Computed values

According to r²SCAN+D3, orthorhombic CrAs has a unit cell volume of 131.1 Å³ and a number of atoms in the cell of 8.

At the r²SCAN level, intermetallic CaIrInSn (space group C2/m) shows a unit cell volume (Z = 4) of 357.9 Å³.

At the r²SCAN+rVV10 level, MgSiO₂(CO₃) (space group C2) shows a unit cell volume (Z = 20) of 1742 Å³.

According to PBEsol, In₆NP₄As (space group R3) has a unit cell volume (hexagonal axes) of 854.9 Å³ and a number of formula units Z of 3.

At the PBEsol level, W2MoGeC4 (space group P3m1) shows a unit cell volume (Z = 1) of 99.23 Å³.

According to MACE-MPA-0 (machine-learned potential), Sr₂LaSc₃Sn₂O₁₂ (space group R3) has a unit cell volume (hexagonal axes, 60 atoms) of 807.1 Å³.

According to Tersoff (force field), 4H diamond (C) (space group P6₃/mmc) has a unit cell volume (8 atoms) of 45.33 Å³.

At the PET-OMAD-S (machine-learned potential) level, gold iridium selenide (AuIrSe₂) (space group R3̄m) shows a unit cell volume (hexagonal axes) of 260.7 Å³, a number of formula units Z of 3 and a volume per atom of 21.73 Å³.

According to r²SCAN+U, lithium thallium molybdenum fluoride (LiTlMoF₆) (space group C2) has a unit cell volume of 298.3 Å³ and a number of atoms in the cell of 18.

According to optB86b-vdW, Cs₂ZnGe₃Se₈ (space group P2₁2₁2₁) has a unit cell volume (56 atoms) of 1672 Å³.

According to r²SCAN, La2Mg16Al (space group R3m) has a unit cell volume (hexagonal axes, Z = 3) of 1384 Å³.

According to LDA, MgO (space group Fm-3m) has a unit cell volume (8 atoms) of 72.04 Å³ and a volume per atom of 9.005 Å³.